{"formula": "InSn₅", "sg": "P1̄", "xc": "r2SCAN", "B0 [GPa]": 51}
{"formula": "Cu₂ZnSiTe₄", "sg": "I4̄", "xc": "r2SCAN+rVV10", "B0 [GPa]": 60}
{"formula": "AgZnF₃", "sg": "Pm3̄m", "xc": "r2SCAN", "B0 [GPa]": 99}
{"formula": "Rb₂(H₃PO₄)(SeO₄)", "sg": "Pc", "xc": "r2SCAN", "B0 [GPa]": 23}
{"formula": "TaCoMo", "sg": "P4̄m2", "case": "2/2 SL", "xc": "EAM (force field)", "B0 [GPa]": 186}
{"formula": "Mn₂Co₄GaGe", "sg": "R3̄m", "xc": "r2SCAN", "B0 [GPa]": 203}
{"formula": "K2CeMnO4", "sg": "P2/m", "xc": "r2SCAN+U", "B0 [GPa]": 84}
{"formula": "Ca₆N₃Br₂Cl", "sg": "P3̄m1", "xc": "r2SCAN", "B0 [GPa]": 62}
{"formula": "Ag₅Hg₄P₈Cl₅", "sg": "C2/m", "xc": "r2SCAN", "B0 [GPa]": 59}
{"formula": "HgZn₈Fe₃(PO₄)₈", "sg": "P1̄", "xc": "r2SCAN+U", "B0 [GPa]": 115}
{"formula": "La₃MgTi₄O₁₂", "sg": "P1", "xc": "r2SCAN+U", "B0 [GPa]": 169}
{"formula": "AgPdSn", "sg": "F4̄3m", "case": "lattice fixed to that of AgAuSn", "xc": "r2SCAN", "B0 [GPa]": 62}